Simulation summary

At the DFT (r2SCAN) level, Sr2RhH7 (C2/c, No. 15) shows a unit cell volume of 963.2 Å³ and a number of formula units Z of 8.